{"formula": "TaZnAl", "sg": "Amm2, no. 38", "case": "(100)-oriented surface", "xc": "r2SCAN", "remark": "on the Ta side of (100), with the saddle 1.81 eV below the gas", "ΔE‡_diss from CO2(g) (r²SCAN) [eV]": 0.00}